Ca3Fe3N5 [P-1] was studied in DFT-r2SCAN, where its mean atomic volume equals 13.3 A^3/atom.
Within DFT-r2SCAN, BaZn6Si2 [P4/mmm] is found to have a mean atomic volume of 18.0 A^3/atom.
Within r2SCAN+rVV10, TlCrSnTe4 [Pm] is found to have a mean atomic volume of 33.1 A^3/atom.
Pt4MgGa5 [Cm] (+1% uniaxial strain along [001]) was studied in CHGNet 0.3.0 (machine-learned potential) (remark: doubtful: it relaxed to a cell whose proportions differ from the given one's by over 8%), where its mean atomic volume equals 17.2 A^3/atom.